DFT results

| Crystal | Symmetry | Case | Functional | Remark | Result |
|---|---|---|---|---|---|
| SiP2O7 | P63/m | Nb on Si's site | r²SCAN with HSE06 band edges | further charges may be stable | number of unpaired spins in charge state +1 0.00; number of unpaired spins in charge state 0 1; number of unpaired spins in charge state -1 2 |
| Li4O5W | #2 | Nb-on-W substitution | r²SCAN with HSE06 band edges | - | number of unpaired spins in charge state +2 1; number of unpaired spins in charge state +1 0.00; number of unpaired spins in charge state 0 1; number of unpaired spins in charge state -1 0.00 |
| Bi2CaMg2 | #164 | Mg self-interstitial | r²SCAN+rVV10 with HSE06 band edges | further charges may be stable | number of unpaired spins in charge state +2 0.00; number of unpaired spins in charge state +1 1; number of unpaired spins in charge state 0 0.00 |
| monoclinic AlNbO4 | - | Cl-on-O substitution, 4i position, fractional coordinates 0.37, 0, 0.81 | r²SCAN with HSE06 band edges | further charges may be stable | number of unpaired spins in charge state +1 0.00; number of unpaired spins in charge state 0 1 |
| Y2S3 | Pnma | Mg on Y's site, site 4c at 0.01 0.25 0.19 | r²SCAN with HSE06 band edges | - | number of unpaired spins in charge state +1 0.00; number of unpaired spins in charge state 0 1; number of unpaired spins in charge state -1 0.00 |
| C7H6Cl2N4 | #14 | N-site vacancy, 4e Wyckoff site, (x, y, z) = (0.23, 0.74, 0.64) | r²SCAN+rVV10 with HSE06 band edges | - | number of unpaired spins in charge state +1 0.00; number of unpaired spins in charge state 0 1; number of unpaired spins in charge state -1 0.00 |
| chalcopyrite As2SiZn | #122 | Si antisite on the Zn site | r²SCAN with HSE06 band edges | - | number of unpaired spins in charge state +2 0.00; number of unpaired spins in charge state +1 1; number of unpaired spins in charge state 0 0.00 |
| rutile TiO2 | P42/mnm | interstitial Mn | r²SCAN with HSE06 band edges | further charges may be stable | number of unpaired spins in charge state +6 1; number of unpaired spins in charge state +4 3; number of unpaired spins in charge state +2 3; number of unpaired spins in charge state +1 0.00 |
| MgZn2N2 | P-3m1 | Fe on Mg's site | r²SCAN with HSE06 band edges | further charges may be stable | number of unpaired spins in charge state +1 5; number of unpaired spins in charge state 0 4 |
| Al3Cs2F12Li | #166 | Li self-interstitial | r²SCAN with HSE06 band edges | further charges may be stable | number of unpaired spins in charge state +1 0.00; number of unpaired spins in charge state 0 1 |
| double perovskite MgO6Sr2U | - | Nb-on-U substitution | r²SCAN with HSE06 band edges | - | number of unpaired spins in charge state +1 0.00; number of unpaired spins in charge state 0 1; number of unpaired spins in charge state -1 0.00 |
| wolframite-type MgO4W | - | C-on-O substitution, on the 4g position, fractional coordinates 0.28, 0.39, 0.06 | r²SCAN with HSE06 band edges | further charges may be stable | number of unpaired spins in charge state +4 0.00; number of unpaired spins in charge state +2 0.00; number of unpaired spins in charge state -1 1; number of unpaired spins in charge state -2 0.00 |
| AgAlHg2Te4 | #121 | Ag antisite on the Hg site | r²SCAN+rVV10 with HSE06 band edges | - | number of unpaired spins in charge state 0 1; number of unpaired spins in charge state -1 0.00 |
| orthorhombic LaYO3 | Pnma | interstitial La | r²SCAN with HSE06 band edges | - | number of unpaired spins in charge state +3 0.00; number of unpaired spins in charge state +2 1; number of unpaired spins in charge state +1 0.00; number of unpaired spins in charge state 0 1; number of unpaired spins in charge state -1 0.00; number of unpaired spins in charge state -3 0.00 |
| NbO3Rb | #99 | C-on-O substitution, crystallographic site 2c, frac. coords. [0.5, 0, 0.6] | r²SCAN with HSE06 band edges | - | number of unpaired spins in charge state +4 0.00; number of unpaired spins in charge state +3 1; number of unpaired spins in charge state +2 0.00; number of unpaired spins in charge state +1 1; number of unpaired spins in charge state 0 0.00; number of unpaired spins in charge state -1 1 |
| CdSe5Zn4 | #160 | Se self-interstitial | r²SCAN with HSE06 band edges | - | number of unpaired spins in charge state +1 1; number of unpaired spins in charge state 0 0.00 |